Compound; Symmetry; Functional; Result
Sn2CuAu; Pmma, No. 51; SevenNet-0 (machine-learned potential); "cell volume V 172.8 Å³; number of atoms in the cell 8; volume per atom 21.60 Å³"
CuCo2Ta; P3m1, No. 156; PET-OMat-S (machine-learned potential); "cell volume V 53.13 Å³; number of formula units Z 1"
Mg3ZnO4; R-3m; r2SCAN+rVV10; "cell volume V (hexagonal axes) 224.0 Å³; number of formula units Z 3"
Zn3K2SiAs4; C222, No. 21; r2SCAN+rVV10; cell volume V (Z = 2) 455.6 Å³